Calculated properties

r2SCAN meta-GGA gives ordered Hf$_{0.5}$Zr$_{0.5}$Mo$_2$O$_8$ (C2, No. 5) ((001)-plane biaxial strain: -0.5%) a cell volume per atom of 12.9 Å^3/atom.
r2SCAN+U gives F7 Np1 Rb2 (C2/c, No. 15) a cell volume per atom of 16.2 Å^3/atom.
r2SCAN meta-GGA gives Mg4PdSn2 (Cmmm) a cell volume per atom of 21.7 Å^3/atom.
GGA-PBEsol predicts that Ba2Ga3Si3In2 (C2) has a cell volume per atom of 23.2 Å^3/atom.
r2SCAN meta-GGA predicts that Li3 Np1 Rh2 S6 (C2/m, No. 12) has a cell volume per atom of 17.0 Å^3/atom.
r2SCAN+rVV10 predicts that Au4 Bi12 Cs1 (Im-3, No. 204) has a cell volume per atom of 31.0 Å^3/atom.
r2SCAN meta-GGA gives Al3 N4 Y1 (Cmc2$_1$, No. 36) a cell volume per atom of 11.5 Å^3/atom.
HSE06 hybrid DFT gives TaW4Cr4 (I4/mmm) (at 3 GPa) a cell volume per atom of 14.0 Å^3/atom.